* VSe<sub>3</sub> (No. 11): r2SCAN+rVV10 average on-site force constant of V 179 N/m, average on-site force constant of Se 129 N/m
* amorphous Si<sub>18</sub>La<sub>13.7</sub>Al<sub>2.5</sub>Ti<sub>1.8</sub>O<sub>64</sub>: HSE06 (remark: a learned potential made the glass) computed E<sub>gap</sub> (incl. tail states) 5.129 eV